Simulation summary

PBEsol predicts that PdSrGe3 (Fmm2) has a unit cell volume (Z = 4) of 404.4 Å³. r2SCAN+rVV10 predicts that TiAg2S3 (Cmce) has a volume of the unit cell (Z = 8) of 895.2 Å³. GFN1-xTB (tight binding) gives Ga7PAs5Sb (R3m) a unit-cell volume (hexagonal axes) of 1029 Å³ and a number of atoms in the cell of 42. PET-OMat-S (machine-learned potential) gives AlCo3W2 (Cmmm) a volume of the conventional unit cell of 152.4 Å³ and a number of atoms in the cell of 12. r2SCAN predicts that Ti3Co2Cu (P4/mmm) has a volume of the conventional unit cell of 82.26 Å³ and a number of atoms in the cell of 6. r2SCAN gives Sn2Zr6ScN6 (R-3m) a conventional cell volume (hexagonal axes, Z = 3) of 642.1 Å³. r2SCAN+rVV10 gives Pt3Ba2O8 (C2/m) a unit cell volume (26 atoms) of 394.4 Å³. AM05 gives AlGa3Y2N6 (Cm) a unit cell volume (24 atoms) of 312.3 Å³. HSE06 gives Ga3In3SbAs5 (Pmm2) a volume of the conventional unit cell of 319.4 Å³ and a number of atoms in the cell of 12. PBEsol gives Sn2GeSi (Pmm2) a unit cell volume (4 atoms) of 110.7 Å³. r2SCAN+D3(BJ) predicts that GaInTe3 (R3m) has a cell volume (hexagonal axes) of 427.9 Å³ and a number of formula units Z of 3. r2SCAN+rVV10 gives Ca2ICl3 (Cm) a unit cell volume of 756.8 Å³, a number of formula units Z of 4 and a volume per atom of 31.53 Å³.